DFT results

r2SCAN+rVV10 predicts that VH₂ (111) covered by fcc Co (111) has a shortest distance across of 1.74 Å.